compound  space group  theory  remark  result
ZrV5  Cmmm  HSE12s  doubtful: it relaxed to a cell whose proportions differ from the given one's by over 8%  unit-cell volume (Z = 2) 176.9 Å³
CaEuRh2In4  Amm2  DFT-r2SCAN  -  unit-cell volume (16 atoms) 360.8 Å³
Ba2SrSn3O9  P4/mmm  DFT-PBEsol  -  unit-cell volume (15 atoms) 206.9 Å³; volume per atom 13.79 Å³
Mg2As2O7  C2  DFT-r2SCAN  -  unit-cell volume 259.8 Å³; number of atoms in the cell 22
ScRhPt2  P4/mmm  DFT (LDA)  -  unit-cell volume (Z = 1) 59.24 Å³
NaBe4SbO7  P63mc  DFT-r2SCAN  -  unit-cell volume (Z = 2) 226.5 Å³
CsTlF3  I4/m  r2SCAN+rVV10  -  unit-cell volume 423.8 Å³; number of atoms in the cell 20; volume per atom 21.19 Å³
Y8P3OS4  R-3m  DFT-r2SCAN  -  unit-cell volume (hexagonal axes, 48 atoms) 1006 Å³
AuGeSb  P3m1  DFT-HSE06  -  unit-cell volume (Z = 1) 65.33 Å³
Cu3TeS2  Imm2  DFT-r2SCAN  -  unit-cell volume 233.4 Å³; number of formula units Z 2
Ca2Ag5F12  P-1  DFT-r2SCAN  -  unit-cell volume (19 atoms) 270.0 Å³; volume per atom 14.21 Å³
CuNi2(PO4)2  P2_1/c  r2SCAN+U  -  unit-cell volume (26 atoms) 283.1 Å³